DFT results

1. SrRh2Ga (R-3m): DFT-r2SCAN width of hyperbolic range 0.00 eV, mean interband ε2 from 800 to 2500 nm 43
2. Ti2Pd9Pt (P4/mmm): DFT-r2SCAN width of hyperbolic range 0.00 eV, mean interband ε2 from 800 to 2500 nm 49
3. Hf6In2Al (P-62m): DFT-r2SCAN width of hyperbolic range 0.00 eV, mean interband ε2 from 800 to 2500 nm 29
4. BaPdAuSn2 (P4/nmm): DFT-r2SCAN width of hyperbolic range 0.00 eV, mean interband ε2 from 800 to 2500 nm 30
5. Sc6Ir2Ga (Immm): DFT-r2SCAN width of hyperbolic range 0.00 eV, mean interband ε2 from 800 to 2500 nm 39
6. BaMg3Au (P21/m): DFT-r2SCAN width of hyperbolic range 0.00 eV, mean interband ε2 from 800 to 2500 nm 45
7. CaPd6Ga12 (R-3m): DFT-r2SCAN width of hyperbolic range 0.00 eV, mean interband ε2 from 800 to 2500 nm 52
8. HfTiZnC (R3m): DFT-r2SCAN width of hyperbolic range 0.00 eV, mean interband ε2 from 800 to 2500 nm 29
9. Y2AlSe (Cmcm): DFT-r2SCAN width of hyperbolic range 0.00 eV, mean interband ε2 from 800 to 2500 nm 25
10. CaYPdAu (Amm2): DFT-r2SCAN width of hyperbolic range 0.00 eV, mean interband ε2 from 800 to 2500 nm 34
11. Mg3RhIn4 (I4/mmm): DFT-r2SCAN width of hyperbolic range 0.00 eV, mean interband ε2 from 800 to 2500 nm 44
12. RuPt2Al3 (P4/mmm): DFT-r2SCAN width of hyperbolic range 0.00 eV, mean interband ε2 from 800 to 2500 nm 23
13. MgAg12Al6 (R-3): DFT-r2SCAN width of hyperbolic range 0.00 eV, mean interband ε2 from 800 to 2500 nm 56
14. Au5Zn4Sn (P4/mmm): DFT-r2SCAN width of hyperbolic range 0.00 eV, mean interband ε2 from 800 to 2500 nm 62
15. Au4In3Sb (Pmm2): DFT-r2SCAN width of hyperbolic range 0.00 eV, mean interband ε2 from 800 to 2500 nm 72
16. CaPtGe2Si (I4mm): DFT-r2SCAN width of hyperbolic range 0.00 eV, mean interband ε2 from 800 to 2500 nm 34
17. CaPd5Si2 (Immm): DFT-r2SCAN width of hyperbolic range 0.00 eV, mean interband ε2 from 800 to 2500 nm 37
18. Mg4Ga5Al2 (P2/m): DFT-r2SCAN width of hyperbolic range 0.00 eV, mean interband ε2 from 800 to 2500 nm 73
19. Ir2PtZn6 (P6/mmm): DFT-r2SCAN width of hyperbolic range 0.00 eV, mean interband ε2 from 800 to 2500 nm 30
20. Mg3Zn9Al2 (Immm): DFT-r2SCAN width of hyperbolic range 0.00 eV, mean interband ε2 from 800 to 2500 nm 64
21. Hf4C2BiTe (P-6m2): DFT-r2SCAN width of hyperbolic range 0.00 eV, mean interband ε2 from 800 to 2500 nm 32
22. NbPd14Ag (P4/mmm): DFT-r2SCAN width of hyperbolic range 0.00 eV, mean interband ε2 from 800 to 2500 nm 63
23. AuSn4Sb (Cmcm): DFT-r2SCAN width of hyperbolic range 0.00 eV, mean interband ε2 from 800 to 2500 nm 81
24. Sr3Ag2In9 (Immm): DFT-r2SCAN width of hyperbolic range 0.00 eV, mean interband ε2 from 800 to 2500 nm 44